First-principles data

r²SCAN+U run on perovskite PrCrO3 (remark: without LO-TO splitting) finished: highest optical phonon frequency at Γ = 727 cm^-1